DFT results

Formula	Space group	Case	Theory	Remark	Result
IGZO (InGaZnO4)	P2/m, #10	substitutional Sn impurity at the In site adjacent to an O vacancy, ordered alloy phase	DFT-HSE06	-	binding energy (positive if they attract) (Fermi level at the valence band's top) -0.83 eV; binding energy (positive if they attract) (Fermi level at mid-gap) -0.83 eV; binding energy (positive if they attract) (Fermi level at the conduction band's bottom) -0.05 eV; binding energy (positive if they attract) (between neutral defects) -0.05 eV
gallium nitride (GaN)	-	substitutional Si impurity at the Ga site adjacent to a substitutional Si impurity at the Ga site	DFT-r2SCAN	-	binding energy (positive if they attract) (Si_Ga(+1) + Si_Ga(+1) → Si_Ga–Si_Ga(+2)) -0.58 eV
α-quartz GeO2	P3121	Al on Ge's site next to F on O's site	DFT-HSE06	Al_Ge–F_O(-2) is lower with its parts further apart	binding energy (positive if they attract) (Fermi level at the conduction band's bottom) -0.89 eV
4H-silicon carbide	P6_3mc, #186	substitutional P impurity at the C site adjacent to a substitutional P impurity at the Si site	DFT-HSE06	-	binding energy (positive if they attract) (Fermi level at the valence band's top) -0.41 eV; binding energy (positive if they attract) (Fermi level at mid-gap) -0.41 eV; binding energy (positive if they attract) (Fermi level at the conduction band's bottom) 0.94 eV; binding energy (positive if they attract) (between neutral defects) 0.94 eV
α-quartz silica	P3_221, #154	substitutional As impurity at the Si site adjacent to H in an interstitial position	PBE0	-	binding energy (positive if they attract) (As_Si(-1) + H_i(+1) → As_Si–H_i(0)) 3.28 eV; binding energy (positive if they attract) (As_Si(-1) + H_i(-1) → As_Si–H_i(-2)) -0.42 eV
m-zirconia	-	substitutional La impurity at the Zr site adjacent to a substitutional Sc impurity at the Zr site	DFT-HSE06	-	binding energy (positive if they attract) (Fermi level at mid-gap) -0.10 eV; binding energy (positive if they attract) (Fermi level at the conduction band's bottom) -0.10 eV
monoclinic gallium oxide	-	substitutional In impurity at the Ga site adjacent to a Ga vacancy	DFT-r2SCAN	In_Ga–v_Ga(-3) may not be converged; In_Ga–v_Ga can rearrange into a lower defect; v_Ga can rearrange into a lower defect	binding energy (positive if they attract) (In_Ga(0) + v_Ga(-3) → In_Ga–v_Ga(-3)) 0.01 eV
monoclinic hafnium oxide	P2_1/c, #14	substitutional N impurity at the O site adjacent to a substitutional N impurity at the O site	DFT-HSE06	N_O–N_O(+6) may not be converged; the host may rearrange around N_O(+6); N_O(+6) may not be converged	binding energy (positive if they attract) (Fermi level at the host's own trapped hole's level) -1.91 eV
diamond (carbon)	-	substitutional S adjacent to substitutional S	DFT-r2SCAN	S_C–S_C(+3) may not be converged	binding energy (positive if they attract) (S_C(+1) + S_C(+2) → S_C–S_C(+3)) -2.06 eV
bixbyite indium oxide	-	substitutional C impurity at the O site adjacent to a substitutional Zn impurity at the In site	DFT-HSE06	-	binding energy (positive if they attract) (Fermi level at the conduction band's bottom) 1.92 eV; binding energy (positive if they attract) (between neutral defects) 3.72 eV
cubic yttrium oxide	-	substitutional Ca impurity at the Y site adjacent to an Y vacancy	DFT-HSE06	Ca_Y–v_Y(-4) may not be converged	binding energy (positive if they attract) (Fermi level at mid-gap) -0.94 eV; binding energy (positive if they attract) (Fermi level at the conduction band's bottom) -0.94 eV
silicon (Si)	-	substitutional Al adjacent to substitutional Sn	DFT-r2SCAN	-	binding energy (positive if they attract) (Al_Si(-1) + Sn_Si(0) → Al_Si–Sn_Si(-1)) -0.07 eV
gallium arsenide (GaAs)	-	substitutional O impurity at the As site adjacent to a substitutional Se impurity at the As site	DFT-HSE06	the host may rearrange around O_As–Se_As(0); the host may rearrange around O_As(-1)	binding energy (positive if they attract) (Fermi level at the conduction band's bottom) 0.86 eV
zincblende SiGe	-	substitutional P impurity at the Ge site adjacent to a Si vacancy, ordered alloy phase	DFT-HSE06	-	binding energy (positive if they attract) (P_Ge(+1) + v_Si(0) → P_Ge–v_Si(+1)) 0.74 eV; binding energy (positive if they attract) (P_Ge(+1) + v_Si(-1) → P_Ge–v_Si(0)) 0.99 eV; binding energy (positive if they attract) (P_Ge(+1) + v_Si(-2) → P_Ge–v_Si(-1)) 1.39 eV; binding energy (positive if they attract) (P_Ge(+1) + v_Si(-3) → P_Ge–v_Si(-2)) 1.59 eV
CuAu-type InGaAs2	-	substitutional Zn impurity at the Ga site adjacent to a Ga vacancy, ordered alloy phase	DFT-r2SCAN	Zn_Ga–v_Ga(-2) is lower with its parts further apart; the host may rearrange around Zn_Ga–v_Ga(-2); Zn_Ga–v_Ga can rearrange into a lower defect; v_Ga can rearrange into a lower defect	binding energy (positive if they attract) (Zn_Ga(-1) + v_Ga(-1) → Zn_Ga–v_Ga(-2)) -0.27 eV
hexagonal lanthanum oxide	-	substitutional Al impurity at the La site adjacent to an O vacancy	PBE0	-	binding energy (positive if they attract) (Al_La(0) + v_O(+2) → Al_La–v_O(+2)) 0.46 eV; binding energy (positive if they attract) (Al_La(0) + v_O(+1) → Al_La–v_O(+1)) 0.33 eV; binding energy (positive if they attract) (Al_La(0) + v_O(0) → Al_La–v_O(0)) 0.08 eV; binding energy (positive if they attract) (Al_La(-1) + v_O(0) → Al_La–v_O(-1)) 0.14 eV
HZO (HfZrO4)	Pc, #7	substitutional La impurity at the Zr site adjacent to an O vacancy, ordered alloy phase	DFT-HSE06	-	binding energy (positive if they attract) (La_Zr(0) + v_O(+2) → La_Zr–v_O(+2)) 0.89 eV; binding energy (positive if they attract) (La_Zr(-1) + v_O(+2) → La_Zr–v_O(+1)) 1.19 eV; binding energy (positive if they attract) (La_Zr(-1) + v_O(+1) → La_Zr–v_O(0)) 1.00 eV; binding energy (positive if they attract) (La_Zr(-1) + v_O(0) → La_Zr–v_O(-1)) 0.30 eV; binding energy (positive if they attract) (La_Zr(-1) + v_O(-2) → La_Zr–v_O(-3)) 0.27 eV
h-boron nitride	P6_3/mmc, #194	substitutional Mg impurity at the B site adjacent to antisite N on the B sublattice	DFT-HSE06	Mg_B–N_B(-2) has rearranged away from the named sites; some electrons of Mg_B–N_B(-2) may be the host's own; the host may rearrange around Mg_B–N_B(-2); the host may rearrange around N_B(-1)	binding energy (positive if they attract) (Fermi level at the conduction band's bottom) 0.69 eV
sinoite (disilicon dinitride oxide)	-	antisite O on the N sublattice adjacent to a Si vacancy	DFT-HSE06	O_N–v_Si(-3) may not be converged; O_N–v_Si can rearrange into a lower defect; some electrons of O_N(-3) may be the host's own; v_Si(-4) may not be converged; v_Si can rearrange into a lower defect	binding energy (positive if they attract) (Fermi level at the conduction band's bottom) 0.61 eV
rutile SnO2	P42/mnm	Zn on Sn's site next to Zn on Sn's site	PBE0	Zn_Sn–Zn_Sn(-4) may not be converged	binding energy (positive if they attract) (Zn_Sn(-2) + Zn_Sn(-2) → Zn_Sn–Zn_Sn(-4)) -1.52 eV